r2SCAN meta-GGA run on TlSbF6 (R-3m), +3% [1-100]/[11-20] shear strain finished: average nearest-neighbor distance = 2.020 Å, minimum distance from Tl to its nearest neighbors = 2.884 Å, maximum first-shell bond length around thallium = 3.152 Å